Simulation summary

La2RhPtIn4 [Amm2] was studied in r2SCAN, where its average interband contribution to Im(ε) in the 800–2500 nm range equals 29. Within r2SCAN, V2W3Cr [Cmmm] is found to have an average interband contribution to Im(ε) in the 800–2500 nm range of 37. Ba2In4GaAl3 [P-4m2] was studied in r2SCAN, where its average interband contribution to Im(ε) in the 800–2500 nm range equals 27. La2NiBeI [P-6m2] was studied in r2SCAN+rVV10, where its average interband contribution to Im(ε) in the 800–2500 nm range equals 30. Within r2SCAN, Sr2Ru12P7 [P-6] is found to have an average interband contribution to Im(ε) in the 800–2500 nm range of 38. Within r2SCAN, Mg2Au4Sn [C2/m] is found to have an average interband contribution to Im(ε) in the 800–2500 nm range of 68. Within r2SCAN, Zr2BeP [P2_1/m] is found to have an average interband contribution to Im(ε) in the 800–2500 nm range of 21. Ti2CTe2 [P-3m1] was studied in r2SCAN+rVV10, where its average interband contribution to Im(ε) in the 800–2500 nm range equals 29. Sc6Ge2SbS3 [C2/m] was studied in r2SCAN, where its average interband contribution to Im(ε) in the 800–2500 nm range equals 11. Sr2CaPdPt8 [R-3m] was studied in r2SCAN, where its average interband contribution to Im(ε) in the 800–2500 nm range equals 39. Ba2CaAu3Bi4 [P-4m2] was studied in r2SCAN+rVV10, where its average interband contribution to Im(ε) in the 800–2500 nm range equals 15. Within r2SCAN, WPd6Zn [P4/mmm] is found to have an average interband contribution to Im(ε) in the 800–2500 nm range of 51. Y2Ni4Al5 [Fmmm] was studied in r2SCAN, where its average interband contribution to Im(ε) in the 800–2500 nm range equals 37. SrNiGeN [P4/nmm] was studied in r2SCAN, where its average interband contribution to Im(ε) in the 800–2500 nm range equals 11. Within r2SCAN, Nd3Cu4Sn4 [Immm] is found to have an average interband contribution to Im(ε) in the 800–2500 nm range of 22. Within r2SCAN, ScRu6P4 [P-6m2] is found to have an average interband contribution to Im(ε) in the 800–2500 nm range of 33. Ba2Pt6SiSb [C2/m] was studied in r2SCAN, where its average interband contribution to Im(ε) in the 800–2500 nm range equals 28. TiCoPd2 [P4/mmm] was studied in r2SCAN, where its average interband contribution to Im(ε) in the 800–2500 nm range equals 32. Within r2SCAN+rVV10, Nb2RhTe6 [C2/m] is found to have an average interband contribution to Im(ε) in the 800–2500 nm range of 24. YV2Co2 [I4/mmm] was studied in r2SCAN, where its average interband contribution to Im(ε) in the 800–2500 nm range equals 26. Hf3TaB4 [Pm] was studied in r2SCAN, where its average interband contribution to Im(ε) in the 800–2500 nm range equals 13. Within r2SCAN, La3Zn4Sn4 [Immm] is found to have an average interband contribution to Im(ε) in the 800–2500 nm range of 28. Within r2SCAN, SrGa3Al [I4mm] is found to have an average interband contribution to Im(ε) in the 800–2500 nm range of 25.